DFT results

rev-vdW-DF2 gives Ba$_5$YO$_6$ (barium yttrium oxide) (C2/m, no. 12) a volume of the unit cell of 466.1 Å³ and a number of formula units Z of 2.
MACE-MPA-0+D3(BJ) (machine-learned potential) predicts that BaSrZr$_2$O$_6$ (barium strontium zirconium oxide) (Amm2, no. 38) has a cell volume V (20 atoms) of 297.4 Å³.